Simulation summary

Within PBEsol, SrLaAu2Sn2 (C2/m) is found to have a volume of the unit cell of 312.9 Å³ and a number of formula units Z of 2.
BiTa5N4 (bismuth tantalum nitride) (P-6m2) was studied in r²SCAN, where its volume of the unit cell equals 133.6 Å³ and its number of atoms in the cell equals 10.
Within GAM, La4Ag3Cu intermetallic (P4/mmm) is found to have a volume of the unit cell of 234.2 Å³ and a number of formula units Z of 1.
Ba3Ti3O10 (P4/mmm) was studied in PBE, where its volume of the unit cell equals 213.0 Å³ and its number of atoms in the cell equals 16.
Y2RhSn (P21/m) was studied in r²SCAN, where its volume of the unit cell (8 atoms) equals 199.2 Å³ and its volume per atom equals 24.90 Å³.
elemental phosphorus (Cmc21) was studied in HSEsol, where its volume of the unit cell (40 atoms) equals 888.0 Å³.
CaMg2PdPt intermetallic (Cmcm) was studied in HSEsol, where its volume of the unit cell equals 405.9 Å³ and its number of atoms in the cell equals 20.
TiCoPtAl intermetallic (F-43m) was studied in MACE-MPA-0 (machine-learned potential), where its volume of the unit cell equals 222.2 Å³ and its number of atoms in the cell equals 16.
Within revTPSS, elemental antimony (I41/amd) is found to have a volume of the unit cell (4 atoms) of 113.0 Å³.
LiB3C3N2 (Pnma) was studied in SCAN, where its volume of the unit cell (36 atoms) equals 326.9 Å³ and its volume per atom equals 9.080 Å³.
Ag2ZnSiSTe3 (Cm) was studied in optB88-vdW, where its volume of the unit cell equals 445.5 Å³ and its number of formula units Z equals 2.
SnGe2S2O4 (P1) was studied in r²SCAN, where its volume of the unit cell (Z = 1) equals 160.8 Å³.